(101̄2)-oriented trigonal As2 Sr1 Zn2 surface [No. 164], terminated by a half layer of Sr over Zn; r²SCAN; directionally averaged tensile surface stress: 0.2 N/m
(101)-oriented tetragonal Al4 Ti2 Zr1 surface [No. 139], terminated by 2 Al over Ti; r²SCAN; directionally averaged tensile surface stress: 1.2 N/m